{"formula": "Sc3Zr5N8", "sg": "R-3m", "xc": "r2SCAN", "reflectivity at 450 nm [%]": 5, "reflectivity at 550 nm [%]": 83, "reflectivity at 633 nm [%]": 90, "reflectivity at 650 nm [%]": 91}
{"formula": "WMoRu6", "sg": "P-6m2", "xc": "r2SCAN", "interband imaginary permittivity ε″ at 3 eV": 42, "interband imaginary permittivity ε″ at 5 eV": 12}
{"formula": "Be2SnGeAs4", "sg": "I-4", "xc": "r2SCAN shifted to the HSE06 gap", "calculated absorption edge offset above E_g [eV]": 0.72, "direct absorption onset at α = 10 μm⁻¹ [eV]": 2.51, "α at 589 nm (direct transitions only) [per μm]": 1.7, "η_max of an ideal 0.5 μm thick solar cell (direct transitions only) [%]": 14.5}
{"formula": "LiTaNb2O8", "sg": "Cm", "xc": "optB86b-vdW", "remark": "doubtful: it includes the strain energy of another functional's geometry", "E_form [eV/atom]": -2.71}
{"formula": "WMoS3Se", "case": "2D sheet, in-plane uniaxial ε = +2%, ⊥ shortest lattice translation, other dimensions kept constant", "xc": "r2SCAN", "remark": "without LO-TO splitting", "ω_max(Γ) [1/cm]": 438}
{"formula": "Nb5Bi", "sg": "Cmmm", "case": "(010) surface, ending in Nb over Nb and Nb", "xc": "r2SCAN", "work function [eV]": 4.44}
{"formula": "Cd2CuZnO4", "sg": "P-42m", "xc": "PBEsol", "remark": "doubtful: the cell and its end members may not have kept one structure", "energy relative to the composition-weighted average of Cd3ZnO4 and Cu3ZnO4 in their P-43m forms [meV per atom]": 42.72}
{"formula": "TiTa2O6", "sg": "P42/mnm", "xc": "r2SCAN+U", "average Bader volume of Ti [Å3]": 9.5, "average Bader volume of Ta [Å3]": 9.1, "average Bader volume of O [Å3]": 13.0}